First-principles data

| Compound | Space group | Functional | Theoretical band gap [eV] |
|---|---|---|---|
| CdPt(PO₄)₂ | C2/m | HSE06 | 3.3 |